Computed values

Q: What does r2SCAN+rVV10 give for GaTiAsO6 in P21/c?
A: The energy above the convex hull of competing phases is 6 meV per atom.

Q: What does r2SCAN give for orthorhombic Ta4Ti2CaN10 in Amm2?
A: The energy above the convex hull of competing phases is 46 meV per atom.

Task: estimate the r2SCAN+rVV10 result for tetragonal BiAcO2Te in I4mm (remark: with spin-orbit coupling).
Answer: energy above the convex hull of competing phases 66 meV per atom

Q: What does r2SCAN give for ZnHfRuO6 in P-421m?
A: The energy above the convex hull of competing phases is 93 meV per atom and the total density of states (TDOS) at EF is 0.18 per eV per atom.

Task: estimate the r2SCAN+U result for tetragonal Mn2Bi2O7 in I-42d (remark: with spin-orbit coupling).
Answer: energy above the convex hull of competing phases 51 meV per atom

Q: What does r2SCAN give for KPt5 in P6/mmm (remark: with spin-orbit coupling)?
A: The energy above the convex hull of competing phases is 41 meV per atom.

Task: estimate the r2SCAN result for tetragonal Zn3Ni4Fe in P4/mmm.
Answer: energy above the convex hull of competing phases 25 meV per atom, cohesive energy of the solid 3.65 eV atom⁻¹ and total density of states (TDOS) at EF 0.48 per eV per atom

Q: What does r2SCAN give for beta-gallium oxyhydroxide?
A: The energy above the convex hull of competing phases is 14 meV per atom.

Q: What does r2SCAN give for orthorhombic Al2ScLuO6 in Pmn21?
A: The energy above the convex hull of competing phases is 29 meV per atom.

Q: What does r2SCAN give for rhombohedral AlBe3CuO5 in R3m?
A: The energy above the convex hull of competing phases is 11 meV per atom and the cohesive energy of the solid is 6.00 eV atom⁻¹.

Task: estimate the r2SCAN+rVV10 result for orthorhombic BiAuPd2 in Pmma (remark: with spin-orbit coupling).
Answer: energy above the convex hull of competing phases 88 meV per atom

Task: estimate the r2SCAN result for orthorhombic Ho2LiO3 in Immm.
Answer: energy above the convex hull of competing phases 112 meV per atom and total density of states (TDOS) at EF 0.17 per eV per atom

Task: estimate the r2SCAN result for monoclinic CaSrNaGeN3 in C2/m.
Answer: energy above the convex hull of competing phases 1 meV per atom

Task: estimate the HSE06 result for orthorhombic Bi2Ca3O in Cmcm (remark: with spin-orbit coupling).
Answer: energy above the convex hull of competing phases 31 meV per atom

Q: What does HSE06+D3 give for orthorhombic Cu2Rb2TeS in Pmma (remark: with spin-orbit coupling)?
A: The energy above the convex hull of competing phases is 71 meV per atom.

Q: What does r2SCAN give for trigonal Zr30BeIn4CBi18 in P31m?
A: The energy above the convex hull of competing phases is 20 meV per atom.